First-principles data

NbRuPd<sub>2</sub> (space group No. 51) by r2SCAN → states at the Fermi level per eV per atom of its element (Nb 4d) 0.64, states at the Fermi level per eV per atom of its element (Ru 4d) 0.75, states at the Fermi level per eV per atom of its element (Pd 4d) 0.32
Co<sub>6</sub>RhIr (space group No. 187) by r2SCAN → states at the Fermi level per eV per atom of its element (Co 3d) 0.71, states at the Fermi level per eV per atom of its element (Rh 4d) 0.37, states at the Fermi level per eV per atom of its element (Ir 5d) 0.41